Computed values

P1 Sb2 Sc3 (space group Fddd); r2SCAN; states at Fermi level with spin-orbit coupling 0.15 per eV per atom